Within r2SCAN+rVV10, RbCuPaTe3 (rubidium copper protactinium telluride) in #63 is found to have a unit cell volume of 799.7 Å³, a number of formula units Z of 4 and a volume per atom of 33.32 Å³.